Cu2BeSiSe4 [No. 121] / r²SCAN / conventional cell volume 315.4 Å³ / number of atoms in the cell 16 / volume per atom 19.71 Å³